DFT results

Formula; Space group; Theory; Result
double perovskite OsCoSr₂O₆; I4/m; r²SCAN; "sizes of spin moments (with spin-orbit coupling, Co) 2.71 μB; sizes of spin moments (with spin-orbit coupling, Os) 0.94 μB; sizes of spin moments (with spin-orbit coupling, O) 0.14 μB"
Zn₈Ge₃SiO₁₆; P2; r²SCAN; net moment 0.0 μB per atom
Mo₂TeSeS₂; P3m1; r2SCAN+rVV10; "absorption of a small sphere in water (400 to 700 nm) 6.0 μm²/μm³; absorption of a small sphere in water (700 to 1350 nm) 0.97 μm²/μm³"
Cr₂GaNa₃Se₆; C2/m; r²SCAN; "electrons per atom (filled shells, Ga 4s) 1.0; band centre from the valence band top (filled shells, Ga 4s) -6.72 eV; electrons per atom (filled shells, Ga 4p) 1.7; electrons per atom (filled shells, Cr 3d) 4.7; band centre from the valence band top (filled shells, Cr 3d) -1.92 eV; electrons per atom (filled shells, Se 4p) 4.8"